First-principles data

r2SCAN meta-GGA gives orthorhombic Mo2CoRh (space group Pmmm) a reflectance at a wavelength of 450 nm of 66 %, a reflectance at a wavelength of 550 nm of 66 %, a reflectance at a wavelength of 633 nm of 66 % and a reflectance at a wavelength of 650 nm of 67 %.
r2SCAN meta-GGA gives monoclinic Ba2In3Ga (space group Cm) a reflectance at a wavelength of 450 nm of 63 %, a reflectance at a wavelength of 550 nm of 60 %, a reflectance at a wavelength of 633 nm of 59 % and a reflectance at a wavelength of 650 nm of 58 %.
r2SCAN meta-GGA gives Pd3Pt3In2 (space group Pmmm) a reflectance at a wavelength of 450 nm of 61 %, a reflectance at a wavelength of 550 nm of 64 %, a reflectance at a wavelength of 633 nm of 65 % and a reflectance at a wavelength of 650 nm of 65 %.
r²SCAN+rVV10 gives monoclinic Ba3Ag2P4 (space group C2/m) a reflectance at a wavelength of 450 nm of 36 %, a reflectance at a wavelength of 550 nm of 35 %, a reflectance at a wavelength of 633 nm of 32 % and a reflectance at a wavelength of 650 nm of 32 %.
r2SCAN meta-GGA gives orthorhombic W3Rh5 (space group Cmmm) a reflectance at a wavelength of 450 nm of 65 %, a reflectance at a wavelength of 550 nm of 67 %, a reflectance at a wavelength of 633 nm of 67 % and a reflectance at a wavelength of 650 nm of 67 %.
r2SCAN meta-GGA gives tetragonal Sr2Ir4AlGe3 (space group P-4m2) a reflectance at a wavelength of 450 nm of 51 %, a reflectance at a wavelength of 550 nm of 48 %, a reflectance at a wavelength of 633 nm of 55 % and a reflectance at a wavelength of 650 nm of 55 %.
r2SCAN meta-GGA gives tetragonal CuAgZn2 (space group P4/mmm) a reflectance at a wavelength of 450 nm of 61 %, a reflectance at a wavelength of 550 nm of 64 %, a reflectance at a wavelength of 633 nm of 70 % and a reflectance at a wavelength of 650 nm of 75 %.
r2SCAN meta-GGA predicts that monoclinic Ag3Zn (space group C2/m) has a reflectance at a wavelength of 450 nm of 65 %, a reflectance at a wavelength of 550 nm of 89 %, a reflectance at a wavelength of 633 nm of 92 % and a reflectance at a wavelength of 650 nm of 92 %.